According to DFT (r2SCAN), cubic intermetallic TiCoRhSn (No. 216) has a mean Bader atomic volume of titanium of 9.9 Å3, a mean Bader atomic volume of cobalt of 13.7 Å3, a mean Bader atomic volume of rhodium of 19.3 Å3 and a mean Bader atomic volume of tin of 17.2 Å3. At the DFT (r2SCAN) level, CaIn2P2 (P63/mmc) shows a temperature coefficient of the band gap at 300 K of -0.27 meV/K, an energy gap shift due to zero-point motion of -64 meV, a vibrational correction to the energy gap at 300 K including zero-point motion of -116 meV, a thermal shift of the energy gap on going from 0 to 300 K of -52 meV and an average electronic dielectric constant of 10.10. According to r2SCAN+rVV10, wurtzite LiI has an elastic tensor component C11 of 24.4 GPa, an elastic tensor component C12 of 14.1 GPa, an elastic tensor component C13 of 12.4 GPa, an elastic tensor component C33 of 27.1 GPa and an elastic tensor component C44 of 4.8 GPa. At the r2SCAN+rVV10 level, Li3Nd2(BO3)3 (P21/c) shows a calculated density of 4.66 g/cm^3 and a formation energy ΔEcp relative to the most competing phases of -2 meV per atom.